Simulation summary

HSE06 hybrid DFT run on AuPrGe [P6₃mc, #186], electron carriers finished: maximum power factor divided by relaxation time at 300 K = 3.2 ×10¹⁰ W/(m K² s), maximum power factor divided by relaxation time at 600 K = 9.8 ×10¹⁰ W/(m K² s), maximum power factor divided by relaxation time at 900 K = 12 ×10¹⁰ W/(m K² s)
r2SCAN + SOC run on BeZnS₂ [Pna2₁, #33], p-type conduction finished: maximum power factor divided by relaxation time at 300 K = 9.3 ×10¹⁰ W/(m K² s), maximum power factor divided by relaxation time at 600 K = 31 ×10¹⁰ W/(m K² s), maximum power factor divided by relaxation time at 900 K = 54 ×10¹⁰ W/(m K² s)
r2SCAN + SOC run on Ho2O2(SO4) [C2/c], electrons finished: maximum power factor divided by relaxation time at 300 K = 5.3 ×10¹⁰ W/(m K² s), maximum power factor divided by relaxation time at 600 K = 14 ×10¹⁰ W/(m K² s), maximum power factor divided by relaxation time at 900 K = 20 ×10¹⁰ W/(m K² s)
r2SCAN + SOC run on KLiYF₅ (KLYF) [P2₁/c, #14], p-type conduction (remark: The holes are so heavy that they may hop rather than move in bands, which the calculation assumes) finished: maximum power factor divided by relaxation time at 300 K = 13 ×10¹⁰ W/(m K² s), maximum power factor divided by relaxation time at 600 K = 11 ×10¹⁰ W/(m K² s), maximum power factor divided by relaxation time at 900 K = 9.2 ×10¹⁰ W/(m K² s)
HSE06 + SOC run on BiCuOTe (bismuth copper oxytelluride) [P4/nmm, #129], p-type conduction finished: maximum power factor divided by relaxation time at 300 K = 27 ×10¹⁰ W/(m K² s), maximum power factor divided by relaxation time at 600 K = 61 ×10¹⁰ W/(m K² s), maximum power factor divided by relaxation time at 900 K = 83 ×10¹⁰ W/(m K² s)
HSE06 + SOC run on YAgMo2O8 [C2/m], electrons finished: maximum power factor divided by relaxation time at 300 K = 9.9 ×10¹⁰ W/(m K² s), maximum power factor divided by relaxation time at 600 K = 14 ×10¹⁰ W/(m K² s), maximum power factor divided by relaxation time at 900 K = 16 ×10¹⁰ W/(m K² s)
r2SCAN + SOC run on CuMg2InSe4 [Cm], electrons (remark: The undoped crystal's own electrons and holes change the coefficient by 10 μV/K or more up to 10¹⁸ per cm³ at 600 K and up to 10¹⁹ at 900 K, and the second set's often at heavier doping and lower temperature too. Those values hang on the gap, and on giving electrons and holes the same relaxation time. r2SCAN usually makes a gap too narrow. HSE06 gives these bands a gap of 1.02 eV) finished: peak τ-scaled power factor σS²/τ at 900 K under the constraint abs(S) ≥ 100 μV K⁻¹ = 7.6 ×10¹⁰ W/(m K² s)
HSE06 + SOC run on Bi₂GeSe₄ [R3̄m, #166], p-type conduction finished: peak τ-scaled power factor σS²/τ at 300 K under the constraint abs(S) ≥ 100 μV K⁻¹ = 23 ×10¹⁰ W/(m K² s)